Formula, Symmetry, Method, Volume of the unit cell (Z = 1) [Å³], Volume per atom [Å³]
Co2ZnGe2, P-3m1, HSEsol, 63.72, 12.74